scandium orthotantalate [Cmmm] was studied in PBEsol (remark: doubtful: two programs disagree under PBEsol), where its lowest optical phonon frequency at Γ (imaginary shown as negative) equals 28.29 cm⁻¹. Within optPBE-vdW, the ruthenium platinum oxide RuPtO$_4$ [Cmmm] is found to have a lowest optical phonon frequency at Γ (imaginary shown as negative) of -41.39 cm⁻¹.